Simulation summary

According to PBEsol, AlBiO<sub>3</sub> (R3m, #160) has a unit-cell volume (hexagonal axes, Z = 3) of 166.5 Å³.